Calculations on TiS5 (Cmcm) with r²SCAN+rVV10 yield a wavelength at the reflectance minimum of 650 nm and a R at the reflectance dip of 37 %.